- SnCSi [Cm]: PBE unit cell volume 204.2 Å³, number of formula units Z 4, volume per atom 17.02 Å³
- Cu2AlInO4 [R-3m]: SevenNet-l3i5 (machine-learned potential) cell volume V (hexagonal axes) 583.8 Å³, number of atoms in the cell 48, volume per atom 12.16 Å³
- Ta₂NbIr [P4/mmm]: r2SCAN unit-cell volume 67.23 Å³, number of formula units Z 1
- CuAl2-type Mo₂B: r2SCAN cell volume V 145.7 Å³, number of formula units Z 4, volume per atom 12.14 Å³
- AgMg2GaSe4 [I-42m]: PBEsol volume of the conventional unit cell (Z = 2) 403.2 Å³
- In₆CP₂ [P-1]: PBEsol unit-cell volume 189.9 Å³, number of formula units Z 1
- SeO2 [Aea2]: SCAN+rVV10 unit-cell volume (Z = 4) 184.3 Å³, volume per atom 15.36 Å³
- Zr3NbGa2C2 [P-6m2]: r2SCAN unit cell volume 260.5 Å³, number of formula units Z 2